r2SCAN+U predicts that CaNiRhO4 [C2/c] has an elastic stiffness C11 of 113 GPa, an elastic stiffness C12 of 97.3 GPa, an elastic stiffness C13 of 109 GPa, an elastic stiffness C22 of 214 GPa, an elastic stiffness C23 of 143 GPa and an elastic stiffness C33 of 235 GPa.
r2SCAN gives Sr₃Pt₄Zn₇ [C2/m] an elastic stiffness C44 of 30.4 GPa, an elastic stiffness C55 of 19.0 GPa, an elastic stiffness C66 of 25.0 GPa, an elastic stiffness C15 of -3.0 GPa, an elastic stiffness C25 of 4.0 GPa and an elastic stiffness C35 of 8.8 GPa.
r2SCAN predicts that MgTa3B8 [P6/mmm] has an elastic stiffness C11 of 611 GPa, an elastic stiffness C12 of 79.1 GPa, an elastic stiffness C13 of 120 GPa, an elastic stiffness C33 of 414 GPa and an elastic stiffness C44 of 168 GPa.
r2SCAN gives LaMgNiSn₂ [P4/nmm] an elastic stiffness C11 of 127 GPa, an elastic stiffness C12 of 34.9 GPa, an elastic stiffness C13 of 55.7 GPa, an elastic stiffness C33 of 110 GPa, an elastic stiffness C44 of 48.7 GPa and an elastic stiffness C66 of 39.6 GPa.
r2SCAN predicts that Ba₄AlSi₃ [Pmm2] has an elastic stiffness C11 of 72.2 GPa, an elastic stiffness C12 of 16.2 GPa, an elastic stiffness C13 of 12.8 GPa, an elastic stiffness C22 of 63.3 GPa, an elastic stiffness C23 of 23.5 GPa and an elastic stiffness C33 of 45.2 GPa.
r2SCAN+U predicts that CeH2CP2O6 [C2/m] has an elastic stiffness C11 of 73.4 GPa, an elastic stiffness C12 of 20.4 GPa, an elastic stiffness C13 of 19.0 GPa, an elastic stiffness C22 of 141 GPa, an elastic stiffness C23 of 35.1 GPa and an elastic stiffness C33 of 83.3 GPa.
r2SCAN gives Ta₅Rh [C2/m] an elastic stiffness C11 of 339 GPa, an elastic stiffness C12 of 168 GPa, an elastic stiffness C13 of 156 GPa, an elastic stiffness C22 of 324 GPa, an elastic stiffness C23 of 172 GPa and an elastic stiffness C33 of 347 GPa.
r2SCAN predicts that Y₁₀Ga₃Bi₃ [P6̄2m] has an elastic stiffness C11 of 135 GPa, an elastic stiffness C12 of 43.1 GPa, an elastic stiffness C13 of 29.9 GPa, an elastic stiffness C33 of 102 GPa and an elastic stiffness C44 of 39.4 GPa.
r2SCAN+rVV10 predicts that C18H42O2OsP2 [P-1] has an elastic stiffness C44 of 16.0 GPa, an elastic stiffness C55 of 5.8 GPa, an elastic stiffness C66 of 4.3 GPa, an elastic stiffness C14 of 1.7 GPa, an elastic stiffness C15 of -2.6 GPa and an elastic stiffness C16 of -0.6 GPa.
r2SCAN+U gives Na2CoGeO4 [Pmn21] an elastic stiffness C44 of 33.3 GPa, an elastic stiffness C55 of 20.6 GPa and an elastic stiffness C66 of 1.5 GPa.
r2SCAN+U gives Ca2FeAl2HSi4BO16 [P-1] an elastic stiffness C44 of 69.9 GPa, an elastic stiffness C55 of 65.8 GPa, an elastic stiffness C66 of 83.0 GPa, an elastic stiffness C14 of -10.7 GPa, an elastic stiffness C15 of -3.8 GPa and an elastic stiffness C16 of -0.2 GPa.
r2SCAN+rVV10 predicts that Ba₂Cu₂Te₂S [C2/m] has an elastic stiffness C46 of 2.6 GPa.
r2SCAN gives RhOF [P2₁] an elastic stiffness C46 of 14.8 GPa.
r2SCAN+rVV10 gives α-TiNI [Pmmn] an elastic stiffness C44 of 12.5 GPa, an elastic stiffness C55 of 15.1 GPa and an elastic stiffness C66 of 78.2 GPa.
r2SCAN predicts that AgScF₄ [P2₁/c] has an elastic stiffness C44 of 45.8 GPa, an elastic stiffness C55 of 12.1 GPa, an elastic stiffness C66 of 32.1 GPa, an elastic stiffness C15 of 12.1 GPa, an elastic stiffness C25 of 9.8 GPa and an elastic stiffness C35 of 16.2 GPa.
r2SCAN predicts that Cr₂Rh₅Ir [Amm2] has an elastic stiffness C11 of 453 GPa, an elastic stiffness C12 of 135 GPa, an elastic stiffness C13 of 137 GPa, an elastic stiffness C22 of 442 GPa, an elastic stiffness C23 of 153 GPa and an elastic stiffness C33 of 446 GPa.
r2SCAN predicts that Ta₃VB₈ [P6/mmm] has an elastic stiffness C11 of 639 GPa, an elastic stiffness C12 of 123 GPa, an elastic stiffness C13 of 178 GPa, an elastic stiffness C33 of 406 GPa and an elastic stiffness C44 of 226 GPa.
r2SCAN+rVV10 predicts that Ag(C₂H₆N₂S)(CN) [P1̄] has an elastic stiffness C45 of -0.8 GPa, an elastic stiffness C46 of -1.4 GPa and an elastic stiffness C56 of 1.7 GPa.
r2SCAN gives Sr₂CaRh₄Sn₃ [P4̄m2] an elastic stiffness C11 of 120 GPa, an elastic stiffness C12 of 61.5 GPa, an elastic stiffness C13 of 73.8 GPa, an elastic stiffness C33 of 122 GPa, an elastic stiffness C44 of 23.8 GPa and an elastic stiffness C66 of 46.8 GPa.
r2SCAN predicts that Sc₂NiGeSi [C2/m] has an elastic stiffness C46 of 9.3 GPa.
r2SCAN+rVV10 gives Cs₄BiSbCl₁₂ [I4₁/amd] an elastic stiffness C11 of 21.1 GPa, an elastic stiffness C12 of 11.0 GPa, an elastic stiffness C13 of 11.0 GPa, an elastic stiffness C33 of 24.0 GPa, an elastic stiffness C44 of 9.5 GPa and an elastic stiffness C66 of 10.0 GPa.
r2SCAN predicts that MgAgZn₂ [Pmmn] has an elastic stiffness C44 of 16.8 GPa, an elastic stiffness C55 of 39.7 GPa and an elastic stiffness C66 of 44.7 GPa.
r2SCAN+rVV10 predicts that In₂S [R3̄m] has an elastic stiffness C11 of 51.5 GPa, an elastic stiffness C12 of 31.7 GPa, an elastic stiffness C13 of 35.8 GPa, an elastic stiffness C33 of 70.8 GPa, an elastic stiffness C44 of 25.2 GPa and an elastic stiffness C14 of 4.6 GPa.
r2SCAN+rVV10 predicts that C₁₈H₁₆CdN₁₄O₂ [P1̄] has an elastic stiffness C24 of 27.6 GPa, an elastic stiffness C25 of 4.1 GPa, an elastic stiffness C26 of -1.9 GPa, an elastic stiffness C34 of 24.5 GPa, an elastic stiffness C35 of 7.6 GPa and an elastic stiffness C36 of 4.8 GPa.